Computed values

DFT (r2SCAN) predicts that Sc2HfZn8 in #12 has a permittivity at 633 nm (ε1) of -0.41 and a permittivity at 633 nm (ε2) of 21. r²SCAN+U+rVV10 gives Ni(AsF6)2 in P-1 a hole mass (at 13° from a) of 23 m_e and a hole mass (at 14° from [1−10]) of 26 m_e. r²SCAN+U predicts that BiCrGeO5 in #2 has an energy above hull of 33 meV/atom, a density of 7.07 g/cm³ and a formation energy with spin-orbit coupling of -1.835 eV/atom. r²SCAN+rVV10 gives BaIn2Te2S2 in #66 (at 300 K) a frequency below which heat is carried (50%) of 31 cm-1 and a frequency below which heat is carried (90%) of 99 cm-1. r²SCAN+rVV10 with HSE06 band edges gives monolayer WSe2 contacted by 1T-TaSe2 (remark: this method failed a lab check: a barrier's change between two contacts, against spectra) an electron barrier of 1.468 eV and a hole barrier of 0.281 eV. DFT (r2SCAN) gives LuBi2O4Br in P4/mmm (at 600 K) a cubic forces at classical thermal displacements percent of harmonic of 21, a four phonon percent of heat carrying phonons scattering of 16 and a tunnelling percent of conductivity of 12. DFT (r2SCAN) predicts that Sc2Ni6C in #123 has a plasma frequency of 2.76 eV, a rms Fermi velocity of 2.36 ×10⁵ m/s, a resistivity times mean free path of 16.6 ×10⁻¹⁶ Ω m², a lowest plasma frequency of 2.10 eV, a highest plasma frequency of 3.04 eV and a resistivity times mean free path along best axis of 13.8 ×10⁻¹⁶ Ω m². DFT (r2SCAN) gives Os3TaO8 in #71 a volume of 11 Å³/atom. hybrid DFT (HSE06) predicts that C on Si's site next to interstitial Cr in diamond cubic Si in Fd-3m has a net spin moment (charge +1) of 5 μB and a net spin moment (charge 0) of 4 μB. DFT (r2SCAN) predicts that NiCuGa4 in #140 has an elastic constant (C11) of 148 GPa, an elastic constant (C12) of 89.8 GPa, an elastic constant (C13) of 83.9 GPa, an elastic constant (C33) of 174 GPa, an elastic constant (C44) of 22.5 GPa and an elastic constant (C66) of 36.4 GPa. DFT (r2SCAN) predicts that SrAg6In6 in Immm has a mean Bader charge (Sr) of 1.35 e, a mean Bader charge (Ag) of -0.31 e and a mean Bader charge (In) of 0.09 e. DFT (r2SCAN) gives Ca3PtZn2 in Pnma a calculated band gap of 0.0 eV. hybrid DFT (HSE06) predicts that Pb4EuSb3O13 in #8 has a calculated band gap of 2.5 eV. PET-MAD-S 1.6 (machine-learned potential) predicts that Mg3RuPd2InGa2 in #38 has a bulk modulus of 92 GPa. DFT (r2SCAN) gives CaLa3Ga2 in Pmc21 a mean Bader charge (Ca) of 1.18 e, a mean Bader charge (La) of 0.93 e and a mean Bader charge (Ga) of -1.98 e. r²SCAN+rVV10 predicts that I41/a SrZnF4(112) on R-3m YOF(01-12) has a work of separation of 1.50 J/m², a shortest distance across of 1.93 Å and an interface dipole of 0.42 eV. HSE06 with spin–orbit coupling predicts that free holes in Ba2SiP2 in #14 has a Seebeck coefficient at 600 K (doping 1e+18 per cm³) of 559 μV/K, a Seebeck coefficient at 600 K (doping 1e+19 per cm³) of 364 μV/K, a Seebeck coefficient at 600 K (doping 1e+20 per cm³) of 187 μV/K and a Seebeck coefficient at 600 K (doping 1e+21 per cm³) of 81 μV/K. HSE06 with spin–orbit coupling predicts that free holes in stannite Cu2CdSnTe4 has a highest power factor over relaxation time (with a coefficient of at least 100 microvolt per K, 600 K) of 15 ×10¹⁰ W/(m K² s) and a highest power factor over relaxation time (with a coefficient of at least 100 microvolt per K, 900 K) of 31 ×10¹⁰ W/(m K² s). r²SCAN+rVV10 and r²SCAN predicts that BaCa2SbAs in P4mm has an electron Frohlich coupling of 1.74, an electron polaron binding of 30 meV, an electron polaron mass of 0.73 m_e, a hole Frohlich coupling of 2.71, a hole polaron binding of 47 meV and a hole polaron mass of 2.2 m_e. r²SCAN with spin–orbit coupling predicts that free holes in Ca6HfS8 in #225 has a Seebeck coefficient at 600 K (doping 1e+18 per cm³) of 681 μV/K, a Seebeck coefficient at 600 K (doping 1e+19 per cm³) of 484 μV/K, a Seebeck coefficient at 600 K (doping 1e+20 per cm³) of 291 μV/K and a Seebeck coefficient at 600 K (doping 1e+21 per cm³) of 130 μV/K. DFT (r2SCAN) gives Ti27C27H in #156 (no spin) a volume of 10 Å³/atom. HSE06 with spin–orbit coupling gives MgHg2Se3 in Imm2 a undoped Seebeck coefficient (600 K) of -567 μV/K and a undoped Seebeck coefficient (900 K) of -372 μV/K. r²SCAN with spin–orbit coupling predicts that CuPO4 in #62 has a r2SCAN gap with the coupling of 0.10 eV. r²SCAN+rVV10 with HSE06 band edges predicts that MgF2(110) (P4_2/mnm) on Nb2O5(100) (C2/c) has a valence offset (film less substrate) of -2.08 eV and a conduction offset (film less substrate) of 3.45 eV. DFT (r2SCAN) predicts that Rh2SnSb in #26 has a net magnetic moment of 0.0 μB/atom. DFT (r2SCAN) predicts that RhCu3Al4 in #123 has a colour CIELAB (L*) of 84, a colour CIELAB (a*) of 0.00, a colour CIELAB (b*) of 3 and a colour CIELAB (C*) of 3. r²SCAN+D3(BJ) predicts that KPb2C2O6F in #194 has a hole mass (harmonic mean over directions) of 0.927 m_e. r²SCAN+rVV10 gives La6Ga2ON in #225 (remark: metallic, and in good metals electrons carry most of the heat) a bulk over shear modulus of 1.69, a longitudinal sound speed of 4.46 km/s, a transverse sound speed of 2.57 km/s, a mean sound speed of 2.85 km/s, a Debye temperature of 289 K and a minimum lattice thermal conductivity of 0.62 W/(m K). PET-OMat-S (machine-learned potential) predicts that La3AuS6 in P-1 (-1.2% biaxial strain in the (001) plane) has a lowest optical phonon at the zone centre (negative if imaginary) of 30.64 cm⁻¹. DFT (r2SCAN) predicts that TiFe2Ir in F-43m has a unscreened plasma energy of free electrons of 3.20 eV, a lowest plasmon of 15.17 eV, a sunlight absorbed by an opaque piece of 39 %, a daylight through a 10 nm film of 19 % and a mean interband ε2 from 800 to 2500 nm of 59. BLYP gives scrutinyite-type SnO2 a lowest optical phonon at the zone centre (negative if imaginary) of 134.5 cm⁻¹. DFT (r2SCAN) gives tetragonal PbBi2Nb2O9 a gap slope with pressure of 3.9 meV/GPa, a calculated gap slope with log volume of -0.49 eV and a hydrostatic bulk modulus of 125 GPa.